r2SCAN shifted to the HSE06 gap run on cubic LiSrIrH6 (F-43m) finished: photon energy hν at the 10 per micron onset of direct absorption = 5.71 eV, direct absorption coefficient at 589 nm = 0.00 per μm, ideal solar cell efficiency η (thickness L = 0.5 μm, direct absorption) = 0.0 %
r2SCAN shifted to the HSE06 gap + spin-orbit coupling run on cubic Ba2ScPaO6 (Fm-3m) finished: photon energy hν at the 10 per micron onset of direct absorption = 6.24 eV, direct absorption coefficient at 589 nm = 0.00 per μm, ideal solar cell efficiency η (thickness L = 0.5 μm, direct absorption) = 0.0 %
r2SCAN+rVV10 shifted to the HSE06 gap run on Cs6CdCl8 (Fm-3m) finished: photon energy hν at the 10 per micron onset of direct absorption = 6.21 eV, direct absorption coefficient at 589 nm = 0.00 per μm, ideal solar cell efficiency η (thickness L = 0.5 μm, direct absorption) = 0.0 %
r2SCAN shifted to the HSE06 gap run on cubic Hg3(PO4)Cl (P2_13) finished: photon energy hν at the 10 per micron onset of direct absorption = 3.76 eV, direct absorption coefficient at 589 nm = 0.00 per μm, ideal solar cell efficiency η (thickness L = 0.5 μm, direct absorption) = 0.5 %
r2SCAN shifted to the HSE06 gap run on cubic Na6ZnCl8 (Fm-3m) finished: photon energy hν at the 10 per micron onset of direct absorption = 6.82 eV, direct absorption coefficient at 589 nm = 0.00 per μm, ideal solar cell efficiency η (thickness L = 0.5 μm, direct absorption) = 0.0 %
r2SCAN shifted to the HSE06 gap + spin-orbit coupling run on K2CeUO6 (Fm-3m) finished: photon energy hν at the 10 per micron onset of direct absorption = 4.07 eV, direct absorption coefficient at 589 nm = 0.00 per μm, ideal solar cell efficiency η (thickness L = 0.5 μm, direct absorption) = 0.6 %
r2SCAN+rVV10 shifted to the HSE06 gap run on double perovskite Cs2NaInCl6 finished: photon energy hν at the 10 per micron onset of direct absorption = 5.77 eV, direct absorption coefficient at 589 nm = 0.00 per μm, ideal solar cell efficiency η (thickness L = 0.5 μm, direct absorption) = 0.0 %
r2SCAN+rVV10 shifted to the HSE06 gap run on monoclinic C12H12FeO6 (P2_1/c) finished: photon energy hν at the 10 per micron onset of direct absorption = 1.28 eV
r2SCAN+U shifted to the HSE06 gap run on cubic Ac2MgCoO6 (Fm-3m) finished: photon energy hν at the 10 per micron onset of direct absorption = 3.15 eV, direct absorption coefficient at 589 nm = 0.00 per μm, ideal solar cell efficiency η (thickness L = 0.5 μm, direct absorption) = 6.3 %